With r2SCAN meta-GGA, we obtain for orthorhombic Sr(OH)I (Pnma, no. 62) a formation energy per atom of -2.0 eV atom⁻¹.
Calculations on trigonal PdAg3Au3In5 intermetallic (P3m1, no. 156) with AM05 (remark: doubtful: it includes the strain energy of another functional's geometry) yield a formation energy per atom of -0.1 eV atom⁻¹.
With r2SCAN meta-GGA, we obtain for ortho-II Ba4Y2Cu6O13 a formation energy per atom of -2.1 eV atom⁻¹.
Calculations on Ag3AuGa4Te8 (P2221) with r2SCAN+rVV10 yield a formation energy per atom of -0.3 eV atom⁻¹.